With HSE06 hybrid DFT, we obtain for Ba$_{3}$AlN$_{3}$ [#12] a cell volume of 540.4 Å³ and a number of formula units Z of 4. With GGA-PBEsol, we obtain for BaMg3 [P63/mmc] a cell volume of 256.6 Å³ and a number of atoms in the cell of 8. Calculations on BiTaCl$_{8}$ [#62] with rev-vdW-DF2 yield a cell volume of 1190 Å³ and a number of formula units Z of 4. Calculations on BaCaPI [#160] with AM05 yield a cell volume (hexagonal axes) of 405.8 Å³, a number of atoms in the cell of 12 and a volume per atom of 33.82 Å³. With GGA-PBEsol, we obtain for SnZn$_{2}$O$_{3}$ [#139] a cell volume of 146.3 Å³, a number of formula units Z of 2 and a volume per atom of 12.19 Å³. Calculations on Sc$_{5}$Ga$_{3}$ [#193] with r2SCAN meta-GGA yield a cell volume (16 atoms) of 336.0 Å³. With DFT-LDA, we obtain for MnP-type tungsten phosphide [#62] a cell volume of 113.4 Å³, a number of formula units Z of 4 and a volume per atom of 14.18 Å³. Calculations on Co$_{3}$NiFe$_{4}$ [#229] with PET-OMat-S (machine-learned potential) yield a cell volume (Z = 2) of 183.6 Å³. With r2SCAN meta-GGA, we obtain for Li2AlF6 [P42/mnm] a cell volume of 178.6 Å³ and a number of atoms in the cell of 18. With GGA-PBEsol, we obtain for Sn$_{2}$SeTe [#59] a cell volume of 230.4 Å³ and a number of atoms in the cell of 8. Calculations on Fe$_{2}$SnF$_{6}$ [#12] with GGA-PBEsol yield a cell volume of 249.5 Å³ and a number of atoms in the cell of 18. Calculations on copper aluminum ditelluride [#160] with GGA-PBEsol yield a cell volume (hexagonal axes) of 323.4 Å³ and a number of atoms in the cell of 12.